DFT results

When Tl₂Zn₃RhF₁₂ in C2/m, no. 12 is calculated with r2SCAN, the field gradient Vzz (Tl) is 8.92 ×10²¹ V/m², the field gradient's asymmetry (Tl) is 0.04, the field gradient Vzz (Rh) is -25.5 ×10²¹ V/m² and the field gradient's asymmetry (Rh) is 0.18.
When Mg₁₈O₁₇(O₂) in P3̄m1, no. 164 is calculated with HSE06, the volume is 9.3 Å³ per atom.
We ran r2SCAN on La₄AgAuN in Cmcm, no. 63 and found that its unscreened plasma energy of free electrons is 2.74 eV, its least unscreened plasma energy over polarisations is 1.59 eV, its lowest plasmon is 11.02 eV, its plasmonic quality −ε1/ε2 at 633 nm is 0.17, its sunlight absorbed by an opaque piece is 47 % and its daylight through a 10 nm film is 35 %.
We ran SevenNet-0 (machine-learned potential) on ZrSnO₄ in I4₁/a, no. 88 and found that its formation energy is -2.46 eV per atom.
We ran r2SCAN+rVV10 on La2IrTe in R-3m and found that its states at the Fermi level is 0.62 per eV per atom.
When Ca₃Pd₂Ga₂ in Pbcm, no. 57 is calculated with r2SCAN, the resistivity times mean free path along worst axis is 64.6 ×10⁻¹⁶ Ω m².
We ran r2SCAN on Pt2Ag3 in Pm and found that its states at Fermi level with spin-orbit coupling is 0.46 per eV per atom.
When LaY₃B₂₄ in Pmmm, no. 47 is calculated with r2SCAN, the states at the Fermi level per eV per atom of its element (La 5d) is 0.24, the states at the Fermi level per eV per atom of its element (La 4f) is 0.18, the states at the Fermi level per eV per atom of its element (Y 4d) is 0.42 and the states at the Fermi level per eV per atom of its element (B 2p) is 0.062.
When W₃Mo₄ in I4/mmm, no. 139 is calculated with r2SCAN, the resistivity at 300 K is 6.5 μΩ cm.
We ran r2SCAN on Co₂NbSi in Cmc2₁, no. 36 and found that its volume is 12.6 Å³ per atom.
When SrLaAu3 in Cmcm is calculated with r2SCAN, the bulk modulus is 58 GPa.
When AgCo(SeO₄)₂ in C2/m, no. 12 is calculated with r2SCAN+U and HSE06, the electronic permittivity is 4.41, the ionic permittivity is 4.06, the refractive index is 2.10, the birefringence is 0.325, the reflectance below the gap is 0.126 and the electronic polarisability is 20.2 Å³ per formula unit.